CdNiSe$_2$ (R3m, #160)
functional: PBEsol
remark: another spin order may be lower
total spin moment per formula unit: 0.84 μB

lead magnesium niobate (C2/m, #12)
functional: r2SCAN
total spin moment: 0.00 μB per formula unit

PbRhF6 (R-3)
functional: PBEsol
remark: another spin order may be lower
total spin moment: 0.99 μB/formula unit

Y2AgTe (Cmcm)
functional: r2SCAN
magnetic moment per formula unit: 0.00 μB